First-principles data

At the r2SCAN with HSE06 band edges level, an O vacancy in α-cristobalite germanium oxide (under the most favorable growth conditions for the defect) shows a formation energy with the Fermi level at midgap of 0.66 eV.

According to r2SCAN with HSE06 band edges, interstitial Ar in diamond cubic Si (Fd-3m) (in the growth that favours it most) has a formation energy with the Fermi level at midgap of 6.64 eV.

At the r2SCAN with HSE06 band edges level, Si substituting for Al in sodalite-type C4A3 (under the most favorable growth conditions for the defect) shows a formation energy with the Fermi level at midgap of -1.07 eV.

At the r2SCAN with HSE06 band edges level, Sn substituting for Si in beta-trisilicon tetranitride (under the most favorable growth conditions for the defect) shows a formation energy with the Fermi level at midgap of 2.90 eV.

According to r2SCAN+rVV10 with HSE06 band edges, O substituting for Cl in Tb2SiCl2 (P-3m1, #164) (under the most favorable growth conditions for the defect) has a formation energy with the Fermi level at midgap of 2.20 eV.

At the r2SCAN+rVV10 with HSE06 band edges level, Li substituting for Cd in cadmium(II) selenide (P63mc, #186) (Wyckoff 2b, x = 1/3, y = 2/3, z = 0.25, at the chemical potential limit most favourable to the defect) (remark: further charges may be stable) shows a formation energy with the Fermi level at midgap of 0.39 eV.

At the r2SCAN with HSE06 band edges level, interstitial Zn in ceria (CeO2) (Fm-3m) (in the growth that favours it most) (remark: further charges may be stable) shows a formation energy with the Fermi level at midgap of 0.59 eV.

At the r2SCAN with HSE06 band edges level, Tl on Pb's site in PbB4O7 (Pmn21) (in the growth that favours it most) shows a formation energy with the Fermi level at midgap of -0.02 eV.

According to r2SCAN+rVV10 with HSE06 band edges, a Te vacancy in stannite Cu2CdSiTe4 (under the most favorable growth conditions for the defect) has a formation energy with the Fermi level at midgap of 2.41 eV.

At the r2SCAN with HSE06 band edges level, antisite S on the As sublattice in ZnGaAsS (R3m, #160) (under the most favorable growth conditions for the defect) shows a formation energy with the Fermi level at midgap of 0.48 eV.

At the r2SCAN with HSE06 band edges level, Cu substituting for Mg in lithium magnesium bromide Li2MgBr4 (Cmmm, #65) (under the most favorable growth conditions for the defect) shows a formation energy with the Fermi level at midgap of 0.77 eV.

According to r2SCAN with HSE06 band edges, an O vacancy in ordered K1.25Na0.75MoO4 (P1, #1) (Wyck. 1a, frac. coords. 0.76 0.05 0.67, most defect-favoring growth limit) (remark: further charges may be stable) has a formation energy with the Fermi level at midgap of -0.20 eV.